First-principles data

- bixbyite indium oxide (Ia3̄, cubic), N-for-O substitution (N_O): HSE06 hybrid DFT emission width at 300 K (hole capture at charge -1) 0.57 eV
- Na2PdP2O7 (C2/c), C on O's site, site 8f at 0.11 0.22 0.01: r²SCAN with HSE06 band edges emission width at 300 K (electron capture at charge +1) 0.68 eV
- Be₂CdSe₃ (Fdd2, orthorhombic), Li-for-Cd substitution (Li_Cd): r²SCAN with HSE06 band edges (remark: further charges may be stable) emission width at 300 K (electron capture at charge 0) 0.41 eV
- SnGa₄S₇ (Pc, monoclinic), vacancy on the Sn sublattice (V_Sn): r²SCAN with HSE06 band edges (remark: further charges may be stable) emission width at 300 K (electron capture at charge -1) 0.41 eV